Benchmark for B1 NbC

C12: calculated: PBEsol 123.4 GPa; vdW-DF3-opt2 120 GPa; PET-OMat-S (machine-learned potential) 134.2 GPa; HSE06+D3 123 GPa; LDA 126.8 GPa; optB86b-vdW 120 GPa; PBE0 124 GPa; PBE 121 GPa; r²SCAN 130.2 GPa; rev-vdW-DF2 119 GPa; BEEF-vdW 117 GPa; RPBE 119 GPa; LAK 125 GPa; HSE06 128 GPa | expt.: 200 GPa (rock salt, single crystal)
Bulk modulus: calculated: r2SCANh 323 GPa; HSE06 332.1 GPa; PBE+D3 318 GPa; HSE06+D3 354 GPa; MACE-MPA-0 (machine-learned potential) 334.6 GPa; revTPSS 313 GPa; PET-MAD-S 1.6 (machine-learned potential) 213.1 GPa; r²SCAN 312.6 GPa; BEEF-vdW 298 GPa; PBEsol 321.9 GPa; PBE0 334 GPa; PBE 301.9 GPa; HISS 349 GPa; LDA 335 GPa | expt.: 311 GPa (NaCl type); 300 GPa (ultrasonic)
Entropy at 300 K: calculated: LDA 34.5 J/(K mol NbC); PBEsol 34.14 J/(K mol NbC); PET-OMAD-S (machine-learned potential) 40.62 J/(K mol NbC); PBE 36.76 J/(K mol NbC) | expt.: 35.4 J/(mol K) (standard entropy, 298 K)